La2Sb [I4/mmm] by r²SCAN => unit cell volume (Z = 4) 396.4 Å³
AgPdIrF6 [P4_2nm] by r²SCAN => unit cell volume (18 atoms) 259.7 Å³
multilayer Ti3C2 MXene by r²SCAN => unit cell volume 123.0 Å³, number of formula units Z 2, volume per atom 12.30 Å³
Fe3Co2Al3 [R3m] by MACE-MPA-0 (machine-learned potential) => unit cell volume (hexagonal axes, Z = 3) 282.3 Å³
Zn3SSeTe [P3m1] by RPBE => unit cell volume (6 atoms) 151.0 Å³
Pt2CoAl2 [I4/mmm] by r2SCAN+rVV10 => unit cell volume 141.2 Å³, number of atoms in the cell 10, volume per atom 14.12 Å³
chalcopyrite copper indium sulfide by vdW-DF => unit cell volume (16 atoms) 378.2 Å³
Ba2AlO3Br [P4/nmm] by r2SCAN+D3(BJ) => unit cell volume (Z = 2) 253.5 Å³